Simulation summary

| Formula | Symmetry | Functional | Position of the strongest Raman peak [cm⁻¹] | Percentage contribution of the strongest mode to the total integrated Raman intensity | Raman scattering efficiency S of the strongest mode [×10⁻⁹ per cm per sr] | Spectrally integrated Raman efficiency (all bands) [×10⁻⁹ per cm per sr] | Mean optical dielectric constant |
|---|---|---|---|---|---|---|---|
| B2AsP | I-42d, tetragonal | r2SCAN | 774 | 38 | 1600 | 4300 | 9.12 |
| BiScIn2O6 | R3, rhombohedral | r2SCAN | 374 | 21 | 100 | 490 | 5.07 |
| Ba3B2N4 | P212121 | r2SCAN | 1054 | 12 | 96 | 830 | 4.20 |
| Al5Sb3Te3 | Pmm2 | r2SCAN+rVV10 and r2SCAN | 80 | 52 | 4500 | 8500 | 8.49 |